DFT results

DFT-r2SCAN gives Zn3BeS4 (space group I-42m, No. 121) a most intense Raman peak of 309 1/cm, an integrated intensity of the strongest Raman line as a percentage of the total of 23, a Raman scattering efficiency S of the strongest mode of 56 ×10⁻⁹ per cm per sr, a total Raman scattering efficiency of 250 ×10⁻⁹ per cm per sr and an isotropic average of the electronic dielectric tensor of 5.33.
DFT-r2SCAN predicts that BiBO3 (bismuth orthoborate) (space group P21/c, No. 14) has a most intense Raman peak of 88 1/cm, an integrated intensity of the strongest Raman line as a percentage of the total of 21, a Raman scattering efficiency S of the strongest mode of 360 ×10⁻⁹ per cm per sr, a total Raman scattering efficiency of 1700 ×10⁻⁹ per cm per sr and an isotropic average of the electronic dielectric tensor of 4.20.
DFT-r2SCAN predicts that Zn3TeS2 (space group Cc, No. 9) has a most intense Raman peak of 165 1/cm, an integrated intensity of the strongest Raman line as a percentage of the total of 31, a Raman scattering efficiency S of the strongest mode of 190 ×10⁻⁹ per cm per sr, a total Raman scattering efficiency of 610 ×10⁻⁹ per cm per sr and an isotropic average of the electronic dielectric tensor of 6.35.
DFT-r2SCAN predicts that MgBe2S3 (space group Cc, No. 9) has a most intense Raman peak of 301 1/cm, an integrated intensity of the strongest Raman line as a percentage of the total of 34, a Raman scattering efficiency S of the strongest mode of 52 ×10⁻⁹ per cm per sr, a total Raman scattering efficiency of 150 ×10⁻⁹ per cm per sr and an isotropic average of the electronic dielectric tensor of 4.55.
DFT-r2SCAN gives CaAl2O4 (calcium monoaluminate) (space group P21, No. 4) a most intense Raman peak of 514 1/cm, an integrated intensity of the strongest Raman line as a percentage of the total of 39, a Raman scattering efficiency S of the strongest mode of 28 ×10⁻⁹ per cm per sr, a total Raman scattering efficiency of 73 ×10⁻⁹ per cm per sr and an isotropic average of the electronic dielectric tensor of 2.77.
DFT-r2SCAN gives Zn4InGaO7 (space group P63/mmc, No. 194) a most intense Raman peak of 638 1/cm, an integrated intensity of the strongest Raman line as a percentage of the total of 41, a Raman scattering efficiency S of the strongest mode of 81 ×10⁻⁹ per cm per sr, a total Raman scattering efficiency of 200 ×10⁻⁹ per cm per sr and an isotropic average of the electronic dielectric tensor of 4.15.
DFT-r2SCAN gives In6TeO12 (space group R-3, No. 148) a most intense Raman peak of 725 1/cm, an integrated intensity of the strongest Raman line as a percentage of the total of 48, a Raman scattering efficiency S of the strongest mode of 240 ×10⁻⁹ per cm per sr, a total Raman scattering efficiency of 510 ×10⁻⁹ per cm per sr and an isotropic average of the electronic dielectric tensor of 4.32.
r²SCAN+rVV10 and r²SCAN predicts that K(NH3)2NH2 (space group C2221, No. 20) has a most intense Raman peak of 3204 1/cm, an integrated intensity of the strongest Raman line as a percentage of the total of 16, a Raman scattering efficiency S of the strongest mode of 230 ×10⁻⁹ per cm per sr, a total Raman scattering efficiency of 1400 ×10⁻⁹ per cm per sr and an isotropic average of the electronic dielectric tensor of 2.49.
DFT-r2SCAN predicts that Ba4Zr3O10 (space group I4/mmm, No. 139) has a most intense Raman peak of 557 1/cm, an integrated intensity of the strongest Raman line as a percentage of the total of 24, a Raman scattering efficiency S of the strongest mode of 32 ×10⁻⁹ per cm per sr, a total Raman scattering efficiency of 130 ×10⁻⁹ per cm per sr and an isotropic average of the electronic dielectric tensor of 4.32.
DFT-r2SCAN predicts that LaZrF7 (space group P21, No. 4) has a most intense Raman peak of 620 1/cm, an integrated intensity of the strongest Raman line as a percentage of the total of 27, a Raman scattering efficiency S of the strongest mode of 16 ×10⁻⁹ per cm per sr, a total Raman scattering efficiency of 62 ×10⁻⁹ per cm per sr and an isotropic average of the electronic dielectric tensor of 2.21.
r²SCAN+rVV10 and r²SCAN gives Bi2OSe2 (space group Cmc21, No. 36) a most intense Raman peak of 161 1/cm, an integrated intensity of the strongest Raman line as a percentage of the total of 17, a Raman scattering efficiency S of the strongest mode of 6900 ×10⁻⁹ per cm per sr, a total Raman scattering efficiency of 42000 ×10⁻⁹ per cm per sr and an isotropic average of the electronic dielectric tensor of 12.23.
r²SCAN+rVV10 and r²SCAN predicts that Zn2GeTe4 (space group I-42m, No. 121) has a most intense Raman peak of 142 1/cm, an integrated intensity of the strongest Raman line as a percentage of the total of 37, a Raman scattering efficiency S of the strongest mode of 19000 ×10⁻⁹ per cm per sr, a total Raman scattering efficiency of 50000 ×10⁻⁹ per cm per sr and an isotropic average of the electronic dielectric tensor of 9.55.